Simulation summary

formula, method, remark, ΔE(O*) [eV]
"Cu/Rh(111) (ε = +2%, T = 95 °C, p = 10000 Pa)", RPBE, counted from water less hydrogen, 0.67
"Cu3Ga/Ir(111) at −1% strain, 300 °C, 10000 Pa", RPBE, counted from water less hydrogen, 0.92
(0001) surface of osmium strained by +1.8% and held at 280 °C under a pressure of 10000 Pa, RPBE, counted from water less hydrogen, -0.18